We ran r2SCAN on VWMo in C2/m and found that its electronic density of states at the Fermi level N(EF) is 0.50 per eV per atom.